We ran HSE06 with spin-orbit coupling on BiLaRa₂O₆ (space group #12) and found that its offset of the smallest direct gap above the band gap from the HSE06 hybrid functional with spin-orbit interaction is 0.30 eV.
When HTeO₂F (space group #19) is calculated with HSE06 with spin-orbit coupling, the offset of the smallest direct gap above the band gap from the HSE06 hybrid functional with spin-orbit interaction is 0.05 eV and the ΔE_valley (VBM, HSE06) is 20 meV.